Q: What does r2SCAN+rVV10 give for Ga4Sn3O12 (space group P-1)?
A: The unit cell volume is 403.6 Å³ and the number of atoms in the cell is 38.

Task: estimate the optB86b-vdW result for HCN (space group Imm2).
Answer: unit cell volume 77.94 Å³ and number of atoms in the cell 6

Q: What does PET-OMat-S+D3(BJ) (machine-learned potential) give for SnO2 (space group P3221)?
A: The unit cell volume (9 atoms) is 146.5 Å³.

Task: estimate the GGA-PBEsol result for Y4Zr3ScP4 (space group C2/m).
Answer: conventional cell volume 482.3 Å³ and number of atoms in the cell 24

Q: What does rev-vdW-DF2 give for AuYO2 (space group P4mm)?
A: The unit-cell volume is 56.28 Å³ and the number of formula units Z is 1.

Task: estimate the r²SCAN result for Sr3Pt4Zn7 (space group C2/m).
Answer: unit cell volume (Z = 2) 547.7 Å³

Q: What does GGA-PBEsol give for Ca3MgPNI2 (space group Pm)?
A: The conventional cell volume (Z = 1) is 193.6 Å³.

Q: What does r2SCAN+rVV10 give for CaHgUBr6 (space group P-31c)?
A: The unit-cell volume is 737.1 Å³ and the number of formula units Z is 2.